First-principles data

trigonal SnNaAs (space group P3m1)
functional: vdW-DF
unit cell volume: 90.32 Å³
number of formula units Z: 1

gamma′-AlCo₃
functional: SevenNet-l3i5 (machine-learned potential)
conventional cell volume (Z = 1): 45.62 Å³

rhombohedral FeBr₃ (space group R-3)
functional: r2SCAN+rVV10
remark: not the ground state
unit cell volume (hexagonal axes, 24 atoms): 655.2 Å³

HRhSe2 (space group Pmn21)
functional: rVV10
conventional cell volume: 151.5 Å³
number of formula units Z: 2
volume per atom: 18.94 Å³

TiSi2N4 (space group R-3)
functional: HSE06 hybrid DFT
conventional cell volume (hexagonal axes): 1438 Å³
number of formula units Z: 18

orthorhombic Bi₂Ag₉Au (space group Cmmm)
functional: DFT (PBEsol)
unit cell volume: 447.4 Å³
number of atoms in the cell: 24

Pd2F5 (space group C2/c)
functional: r2SCAN meta-GGA
cell volume V (28 atoms): 376.5 Å³

tetragonal InSb (space group P4/nmm)
functional: DFT (PBEsol)
unit cell volume (Z = 2): 110.1 Å³
volume per atom: 27.53 Å³